Simulation summary

Crystal  Symmetry  System  Functional  Result
orthorhombic SnSi3  Imm2  +1.6% uniaxial strain along [001], other dimensions held  DFT-r2SCAN  lowest optical phonon at the zone centre (negative if imaginary) 51.49 cm⁻¹
rhombohedral ScCdAlO4  R3m  -  DFT-PBEsol  lowest optical phonon at the zone centre (negative if imaginary) 79.08 cm⁻¹; mean electronic relative permittivity 4.461; long-wavelength refractive index (mean over directions) 2.112; birefringence (extraordinary less ordinary index) 0.012
tetragonal LiSr2AgO4  P4/mmm  +3% uniaxial strain along [001], other dimensions held  DFT-r2SCAN  lowest optical phonon at the zone centre (negative if imaginary) 87.37 cm⁻¹
hexagonal Hf2SiO  P6_3/mmc  +1.5% biaxial strain in the (0001) plane  DFT-PBEsol  lowest optical phonon at the zone centre (negative if imaginary) 60.57 cm⁻¹
cubic TiPH  F-43m  -  rVV10  lowest optical phonon at the zone centre (negative if imaginary) -446.8 cm⁻¹
tetragonal Ba2MnZn2As2O2  I4/mmm  -1% biaxial strain in the (001) plane  DFT-PBEsol  lowest optical phonon at the zone centre (negative if imaginary) 64.75 cm⁻¹
orthorhombic Zr4Mo4Al3Ga  Amm2  -1.2% biaxial strain in the (001) plane  PET-OMat-S (machine-learned potential)  lowest optical phonon at the zone centre (negative if imaginary) 60.38 cm⁻¹
monoclinic RbKZnSn  P2_1/m  +3.6% biaxial strain in the (001) plane, other dimensions held  DFT-PBEsol  lowest optical phonon at the zone centre (negative if imaginary) 37.90 cm⁻¹
rhombohedral SnZnS2  R3m  at 1 GPa  rVV10  lowest optical phonon at the zone centre (negative if imaginary) 39.80 cm⁻¹
Cd3MgSTe3  P3m1  -  DFT-PBEsol  lowest optical phonon at the zone centre (negative if imaginary) 22.54 cm⁻¹; mean lattice thermal conductivity at 300 K 2.993 W/(m K); lattice thermal conductivity across the c axis at 300 K 3.256 W/(m K); lattice thermal conductivity along the c axis at 300 K 2.467 W/(m K); mean lattice thermal conductivity at 300 K with a single isotope of each element 3.035 W/(m K)
orthorhombic CsSnH  Ama2  +2.25% shear strain between [010] and [100]  DFT-r2SCAN  lowest optical phonon at the zone centre (negative if imaginary) 38.46 cm⁻¹
Y2InBiO7  Ama2  -  DFT-r2SCAN  lowest optical phonon at the zone centre (negative if imaginary) 74.82 cm⁻¹; mean electronic relative permittivity 4.649; long-wavelength refractive index (mean over directions) 2.156
cubic TiS2  Fd-3m  -0.75% biaxial strain in the (110) plane  DFT-PBEsol  lowest optical phonon at the zone centre (negative if imaginary) 81.36 cm⁻¹
orthorhombic CdZn3Te4  Pmm2  -  DFT-r2SCAN  lowest optical phonon at the zone centre (negative if imaginary) 39.95 cm⁻¹; mean lattice thermal conductivity at 300 K 7.670 W/(m K); mean lattice thermal conductivity at 300 K with a single isotope of each element 7.864 W/(m K)
monoclinic GaAl3P3Sb  Cm  at 4 GPa  PET-OMat-S (machine-learned potential)  lowest optical phonon at the zone centre (negative if imaginary) 49.99 cm⁻¹
monoclinic Tl2LiAgThO4  Cm  -  PBEsol0+SOC  lowest optical phonon at the zone centre (negative if imaginary) 44.56 cm⁻¹
orthorhombic WNi2  Immm  -  HISS  lowest optical phonon at the zone centre (negative if imaginary) 146.2 cm⁻¹
trigonal Nb3WAl2B2  P3m1  -  PET-OMat-S (machine-learned potential)  lowest optical phonon at the zone centre (negative if imaginary) 74.29 cm⁻¹
BaSeCl  Immm  -  SevenNet-0 (machine-learned potential)  lowest optical phonon at the zone centre (negative if imaginary) 41.16 cm⁻¹
tetragonal Sr2PbO4  I4/mmm  on the lattice of Sr2GeO4  DFT-r2SCAN  lowest optical phonon at the zone centre (negative if imaginary) -68.11 cm⁻¹; mean electronic relative permittivity 3.969; long-wavelength refractive index (mean over directions) 1.992; birefringence (extraordinary less ordinary index) 0.034
tetragonal RuNiIr  I4mm  -  DFT-PBEsol  lowest optical phonon at the zone centre (negative if imaginary) 158.9 cm⁻¹; resistivity from phonons at 300 K (in the basal plane) 10.11 μΩ cm; resistivity from phonons at 300 K (along c) 15.06 μΩ cm; electron-phonon coupling constant λ 0.445; electrons' mean free path at 300 K 4.718 nm
tetragonal Nb2Ni  I4/mcm  +2.4% biaxial strain in the (100) plane, other dimensions held  DFT-r2SCAN  lowest optical phonon at the zone centre (negative if imaginary) 78.92 cm⁻¹
orthorhombic Ca2SnO4  Pbam  -1.5% biaxial strain in the (001) plane  HISS  lowest optical phonon at the zone centre (negative if imaginary) 113.2 cm⁻¹
trigonal GaAl5SbAs5  P3m1  -4.5% biaxial strain in the (0001) plane  DFT-HSE06  lowest optical phonon at the zone centre (negative if imaginary) 38.43 cm⁻¹